First-principles data

Calculations on rhombohedral ordered In₀.₃₇₅Al₀.₆₂₅P₀.₁₂₅As₀.₈₇₅ (R3m) with PBEsol yield an effective mass of electrons of 0.07 m0.